## In5GaAl2O12 (space group P1, #1), biaxially strained by +1% in the (100) plane
PBEsol results
lowest q = 0 optical phonon frequency ν_opt (minus sign if imaginary): 104.6 cm⁻¹
average high-frequency dielectric constant: 4.451
orientationally averaged refractive index in the long-wavelength limit: 2.110

## CsKSb2SSe3 (space group P1), -2.25% biaxial strain in the (001) plane, other dimensions held
r2SCAN results
lowest q = 0 optical phonon frequency ν_opt (minus sign if imaginary): 28.80 cm⁻¹
average high-frequency dielectric constant: 5.322
orientationally averaged refractive index in the long-wavelength limit: 2.307

## LaPdSn (space group P-62m, #189)
PBEsol results
lowest q = 0 optical phonon frequency ν_opt (minus sign if imaginary): 81.72 cm⁻¹

## Rh2In3 (space group P-3m1)
HSE06 results
lowest q = 0 optical phonon frequency ν_opt (minus sign if imaginary): 106.2 cm⁻¹

## In5GaAs3PSb2 (space group P1, #1), biaxially strained by -1.2% in the (010) plane
PBEsol results
lowest q = 0 optical phonon frequency ν_opt (minus sign if imaginary): 38.12 cm⁻¹

## PdNiSn4 (space group P4/mmm), at 2 GPa
HSE06 results
lowest q = 0 optical phonon frequency ν_opt (minus sign if imaginary): 76.78 cm⁻¹

## ZrPt2Se6 (space group P-3m1)
rev-vdW-DF2 results
lowest q = 0 optical phonon frequency ν_opt (minus sign if imaginary): 23.33 cm⁻¹

## MgAgCl3 (space group R-3, #148), biaxially strained by +4.5% in the (0001) plane
r2SCAN results
lowest q = 0 optical phonon frequency ν_opt (minus sign if imaginary): 17.08 cm⁻¹
average high-frequency dielectric constant: 3.212
orientationally averaged refractive index in the long-wavelength limit: 1.792
birefringence n_∥ − n_⊥ relative to the optic axis: -0.085

## LaAuGa6 (space group P4/mmm, #123), under 15 GPa
HSE12s results
lowest q = 0 optical phonon frequency ν_opt (minus sign if imaginary): 40.18 cm⁻¹

## Sr4Ga6O12Te (space group I-43m, #217), cell parameters taken from Sr4Al6O12Te
HSE06 results
lowest q = 0 optical phonon frequency ν_opt (minus sign if imaginary): -62.74 cm⁻¹

## Mo2GaC MAX phase (space group P6_3/mmc, #194), -1% uniaxial strain parallel to [1-100]
PET-OMat-S (machine-learned potential) results
lowest q = 0 optical phonon frequency ν_opt (minus sign if imaginary): 74.05 cm⁻¹

## CdHgVO4 (space group Cm, #8)
PBEsol results
lowest q = 0 optical phonon frequency ν_opt (minus sign if imaginary): 71.57 cm⁻¹